{"formula": "Sc8SbTe3", "sg": "Pm, monoclinic", "xc": "DFT-r2SCAN", "remark": "metallic, and in good metals electrons carry most of the heat", "bulk modulus divided by modulus of rigidity": 1.65, "longitudinal sound velocity vL [km s⁻¹]": 5.13, "shear-wave speed cs [km s⁻¹]": 2.97, "mean sound velocity vm [km s⁻¹]": 3.30, "T_Debye [K]": 341, "lower limit of lattice thermal conductivity [W/mK]": 0.74}
{"formula": "HfCu2SeS2", "sg": "C2/m, monoclinic", "xc": "DFT-r2SCAN", "elastic modulus c46 [GPa]": 1.1}
{"formula": "GaAgSiSe4", "sg": "I-4, tetragonal", "case": "P atom occupying a Si lattice site (P_Si)", "xc": "r²SCAN+rVV10 with HSE06 band edges", "free-to-bound emission linewidth at 300 K (hole capture in charge state 0) [eV]": 0.39}
{"formula": "InMnO3", "sg": "P6_3/mmc, hexagonal", "xc": "r²SCAN+U and PBEsol+U", "wavenumber of the most intense infrared band [cm⁻¹]": 305, "absolute infrared intensity of the most intense band [km/mol]": 2075, "total infrared intensity [km/mol]": 4903, "highest infrared-active longitudinal optical mode frequency [cm⁻¹]": 677}
{"formula": "CaF2", "sg": "Fm-3m", "case": "La on Ca's site", "xc": "DFT-r2SCAN", "remark": "the host may rearrange around La_Ca(-1); the host may rearrange around La_Ca(-2); some electrons of La_Ca(-2) may be the host's own; a lower state of La_Ca(-2) may be missing", "double acceptor level (-/2-) above Ev [eV]": 8.13}
{"formula": "CoAl(110) deposited on TaN-terminated Ta2N(10−11) (ε-Fe2N structure)", "xc": "r²SCAN+rVV10", "interfacial cleavage energy [J m⁻²]": 2.81, "Wad (capped at 2γ_metal) [J m⁻²]": 2.81, "wetting angle [deg]": 87.0, "interfacial spacing d [angstrom]": 1.95}
{"formula": "MoSi2-type AlAu2", "sg": "I4/mmm, tetragonal", "case": "+3% biaxial strain in the (110) plane, other dimensions held", "xc": "DFT-HSE06", "computed band gap Eg [eV]": 0.00, "lab value": "unstrained AlAu2 (phase not stated): band gap = 0 eV (metallic, no gap)"}
{"formula": "PuHg2F8", "sg": "I-4, tetragonal", "xc": "r²SCAN+U", "average Bader charge of Hg [e]": 1.40, "average Bader charge of Pu [e]": 2.83, "average Bader charge of F [e]": -0.70}
{"formula": "TiAg4Se4", "sg": "I-42m, tetragonal", "xc": "r²SCAN+rVV10", "Ti–Se nearest-neighbor distance [angstrom]": 2.44, "Ag–Se nearest-neighbor distance [angstrom]": 2.62}
{"formula": "Sn2FrCl5", "sg": "I4/mcm, tetragonal", "xc": "r²SCAN+rVV10 shifted to the HSE06 gap", "zero-frequency electronic refractive index": 2.01, "high-frequency dielectric constant": 4.03, "refractive index at a wavelength of 589 nm": 2.08, "long-wavelength refractive-index anisotropy": 0.063, "optical birefringence at 589 nm": 0.088, "Vd": 17}
{"formula": "AlLa3", "sg": "Pm-3m, cubic", "xc": "AM05", "remark": "doubtful", "average Fermi velocity [10⁵ m/s]": 3.080}
{"formula": "NiCsP3O9", "sg": "R3, rhombohedral", "xc": "r²SCAN+U", "CBM effective mass [m₀]": 27.00}